Computed values

Rb$_{2}$OsBr$_{2}$Cl$_{4}$ (Fmmm) was studied in r2SCAN+rVV10, where its m$_{e}$* equals 7.20 m0.

Within r2SCAN, stannite Cu$_{2}$CdSnSe$_{4}$ is found to have an average linear coefficient of thermal expansion (CTE) at 100 K of 5.5 10⁻⁶/K, an average linear coefficient of thermal expansion (CTE) at 200 K of 8.5 10⁻⁶/K, an average linear coefficient of thermal expansion (CTE) at 300 K of 9.3 10⁻⁶/K, an average linear coefficient of thermal expansion (CTE) at 400 K of 9.6 10⁻⁶/K, an average linear coefficient of thermal expansion (CTE) at 500 K of 9.7 10⁻⁶/K and an average linear coefficient of thermal expansion (CTE) at 700 K of 9.9 10⁻⁶/K.

Within r2SCAN, Cr$_{2}$(CN$_{2}$)$_{3}$ (R$\bar{3}$c) is found to have a N$_{V}$ (300 K) of 1.6e+20 cm^-3, a VB1–VB2 splitting in the spin channel of the VBM of 0.00 eV and an absolute energy difference between the majority- and minority-spin VBMs of 0.94 eV.

ZnYSn$_{2}$ (I4/mmm) was studied in PET-OMat-S (machine-learned potential), where its lowest ω$_{opt}$(Γ) (< 0 if imaginary) equals 51.19 1/cm.

K2Be5As4 (Cmcm) was studied in HSE06, where its computed E$_{gap}$ equals 1.81 eV.

Within r2SCAN+U and HSE06, NiSc$_{2}$SnO$_{6}$ (R3) is found to have a largest thickness-shear coupling k² of 1.1 %, a maximum effective transverse piezoelectric coefficient e$_{31}$,f of 0.51 C m⁻² and a largest energy harvesting figure of merit e$_{31}$,f²/ε of 2.2 GPa.

Within MACE-MPA-0 (machine-learned potential), NiAl$_{2}$ (Fm$\bar{3}$m) is found to have a Hill shear modulus of 51.58 GPa, a Hill-averaged Young's modulus of 133.5 GPa, an elastic tensor component C$_{11}$ of 171.6 GPa, an elastic tensor component C$_{12}$ of 76.05 GPa, an elastic tensor component C$_{44}$ of 54.30 GPa and a polycrystalline Poisson's ratio ν (Hill average) of 0.294.

Within r2SCAN, Ni$_{2}$RuPtAl$_{4}$ (R$\bar{3}$m) is found to have a wavelength of the dip in R(λ) of 410 nm and a reflectance at the dip of 38 %.

BaGa2As2 (P2/m) was studied in r2SCAN+rVV10, where its heat of formation equals -0.79 eV atom⁻¹.

UCl3·6H2O (P2/c) was studied in r2SCAN+rVV10, where its C$_{46}$ equals 0.6 GPa.

Within r2SCAN+rVV10, La$_{4}$BiTe$_{7}$ (P$\bar{4}$m2) is found to have a wavelength of the dip in R(λ) of 670 nm and a reflectance at the dip of 25 %.

Within r2SCAN, Zr6CO (R32) is found to have a resistivity–mean free path product along the worst axis of 36.9 ×10⁻¹⁶ Ω m².